Formula & Symmetry & Theory & Remark & Result \\
\hline
Pd$_{3}$RhNi & Cm & MACE-MPA-0 (machine-learned potential) & - & conventional cell volume (10 atoms) 143.7 Å³ \\
Sr$_{2}$IrAl & R3m & r2SCAN+rVV10 & - & conventional cell volume (hexagonal axes, 12 atoms) 391.7 Å³; volume per atom 32.64 Å³ \\
PbMg$_{16}$Hf$_{15}$N$_{32}$ & P-4m2 & r2SCAN & - & conventional cell volume 718.7 Å³; number of atoms in the cell 64 \\
ilmenite-type sodium bismuthate & - & PBE & - & conventional cell volume (hexagonal axes) 453.8 Å³; number of atoms in the cell 30 \\
TaNb$_{2}$C$_{3}$ & R32 & LDA & - & conventional cell volume (hexagonal axes, Z = 3) 201.3 Å³ \\
LaHf$_{2}$Al$_{4}$ & I4/mmm & optB88-vdW & - & conventional cell volume 298.2 Å³; number of formula units Z 2 \\
Cd2HfO4 & C2/m & r2SCAN & - & conventional cell volume 189.6 Å³; number of formula units Z 2 \\
MnFe$_{2}$Co$_{2}$ & Imm2 & MEAM (force field) & - & conventional cell volume (10 atoms) 115.8 Å³ \\
HgSnS$_{3}$ & Cc & r2SCAN & - & conventional cell volume 556.8 Å³; number of formula units Z 4 \\
Sc$_{2}$Co & I4/mcm & revTPSS & - & conventional cell volume 217.0 Å³; number of formula units Z 4; volume per atom 18.08 Å³ \\
Bi2Te3 & R-3m & PET-OMat-S+D3(BJ) (machine-learned potential) & - & conventional cell volume (hexagonal axes, Z = 3) 507.6 Å³ \\
Al$_{2}$Se$_{5}$ & I4/m & LDA & - & conventional cell volume 325.1 Å³; number of atoms in the cell 14 \\
CaPbTi$_{2}$O$_{6}$ & P4mm & MACE-MPA-0 (machine-learned potential) & - & conventional cell volume (10 atoms) 136.6 Å³; volume per atom 13.66 Å³ \\
α-magnesium hydride & - & PBE & - & conventional cell volume 61.44 Å³; number of atoms in the cell 6 \\
Sr$_{2}$O$_{5}$I & C2 & SevenNet-0 (machine-learned potential) & - & conventional cell volume (16 atoms) 300.8 Å³; volume per atom 18.80 Å³ \\
Zr$_{2}$PdAu & P4/mmm & MS-PBEl & - & conventional cell volume 75.01 Å³; number of atoms in the cell 4 \\
Ba2MgCdGa6 & C222 & PBEsol & - & conventional cell volume 458.8 Å³; number of atoms in the cell 20 \\
GaBP2 & R3m & r2SCAN+D3(BJ) & - & conventional cell volume (hexagonal axes, 12 atoms) 187.3 Å³; volume per atom 15.61 Å³ \\
ZrNH & F-43m & rev-vdW-DF2 & - & conventional cell volume 125.0 Å³; number of atoms in the cell 12 \\
CClN & I4mm & BLYP+D3 & doubtful: it relaxed to a cell whose proportions differ from the given one's by over 8% & conventional cell volume 130.8 Å³; number of formula units Z 2 \\
Cd2YAsO6 & R3 & r2SCAN & - & conventional cell volume (hexagonal axes) 362.9 Å³; number of atoms in the cell 30 \\
nickel monosilicide & Fm-3m & GFN1-xTB (tight binding) & - & conventional cell volume 116.0 Å³; number of formula units Z 4 \\
Ni$_{6}$Ga$_{4}$AlTl & I4/mmm & PBEsol & - & conventional cell volume 301.4 Å³; number of formula units Z 2; volume per atom 12.56 Å³ \\
Ti4N5 & C2/m & PBE & - & conventional cell volume (18 atoms) 188.1 Å³ \\
olivine-type CaMgGeO$_{4}$ & - & HSE06 & - & conventional cell volume 359.5 Å³; number of formula units Z 4 \\
LaNi$_{2}$SbP & P4/nmm & r2SCAN & - & conventional cell volume 179.5 Å³; number of atoms in the cell 10 \\
PtSiS & P213 & r2SCAN & - & conventional cell volume (12 atoms) 196.0 Å³; volume per atom 16.33 Å³ \\
Co$_{2}$PtNiCu$_{4}$ & P3m1 & MACE-MPA-0 (machine-learned potential) & - & conventional cell volume 98.13 Å³; number of formula units Z 1 \\
Sc$_{3}$AlN$_{4}$ & Imm2 & PBEsol & - & conventional cell volume (16 atoms) 197.6 Å³; volume per atom 12.35 Å³ \\
Y$_{6}$P$_{3}$TeS$_{2}$ & C2/m & r2SCAN & - & conventional cell volume 562.2 Å³; number of atoms in the cell 24 \\
ZnSc$_{2}$SiO$_{6}$ & I4/m & LDA & - & conventional cell volume (Z = 2) 186.9 Å³ \\
VRe & Pm-3m & r2SCAN & - & conventional cell volume (2 atoms) 27.57 Å³; volume per atom 13.79 Å³ \\